r²SCAN gives trigonal ZrNi₈Zn₃ in P3m1 a lattice constant a of 4.703 Å and a lattice constant c of 7.655 Å.
r2SCAN+rVV10 with HSE06 band edges predicts that the Ga(010)/monolayer PtSe₂ junction (remark: this method failed a lab check: a barrier's change between two contacts, against spectra) has an electron barrier of 0.881 eV and a hole barrier of 0.861 eV.
r2SCAN+rVV10 shifted to the HSE06 gap gives monoclinic BaBe₂Cl₆ in C2/c an onset of direct absorption at 1 per μm of 6.64 eV, a theoretical onset above band gap of 0.41 eV, an onset of direct absorption at 10 per μm of 7.23 eV, a direct absorption at 589 nm of 0.00 per μm and an efficiency of an ideal solar cell 0.5 μm thick by direct absorption of 0.0 %.
r²SCAN predicts that NpAsSe in P21/m has a nearest neighbours (As–As) of 2.60 Å and a nearest neighbours (Np–Se) of 2.95 Å.
r2SCAN+rVV10 with HSE06 band edges gives La₂TiO₅(001) deposited on SiGe(110) a valence offset (film less substrate) of -3.66 eV and a conduction offset (film less substrate) of 0.42 eV.
r²SCAN gives tetragonal Hf₂Pt₂Cu₂InAl in P4̄m2 a volume of 16.3 Å³ per atom.
r2SCAN+rVV10 predicts that monoclinic NpHI₂ in Cm has an electrons per atom (filled shells, Np 6d) of 2.1, an electrons per atom (filled shells, Np 5f) of 4.2, a band centre from the valence band top (filled shells, Np 5f) of -0.20 eV, an electrons per atom (filled shells, H 1s) of 1.1, a band centre from the valence band top (filled shells, H 1s) of -3.30 eV and an electrons per atom (filled shells, I 5p) of 5.1.
r²SCAN predicts that tetragonal Zr₃SiO₈ in I4̄2m (remark: the crystal is unstable) has an energy given off on taking up solid Al of 1.52 eV per Al atom.